DFT results

1. Ni4RhPt5 (No. 123): r2SCAN+SOC anisotropy field Ba 16 T, hardness parameter κ 3.76, upper limit of the energy product 66 kJ/m³, total spin magnetisation (μ₀M_spin) 0.57 T